First-principles data

compound & symmetry & functional & result \\
\hline
CsCl$_3$ & R$\bar{3}$m, #166 & r2SCAN+rVV10 & cell volume V (hexagonal axes, Z = 3) 367.6 Å³ \\
Ba2Si & Fm-3m & GGA-PBEsol & unit cell volume (12 atoms) 488.2 Å³ \\